InTe (indium monotelluride) (#12) | the study of doping limits (r2SCAN+rVV10, against HSE06's band edges) | E_pin(p-type) − E_VBM -0.50 eV
AlAsGa2Te3 (#9) | the study of doping limits (r2SCAN+rVV10, against HSE06's band edges) | E_pin(p-type) − E_VBM -0.16 eV | n-type doping limit below the conduction band minimum 0.464 eV
Li2S2SiTe (#36) | the study of doping limits (r2SCAN, against HSE06's band edges) | E_pin(p-type) − E_VBM 0.80 eV | n-type doping limit below the conduction band minimum 0.71 eV | minimum of the electron and hole doping limits 0.71 eV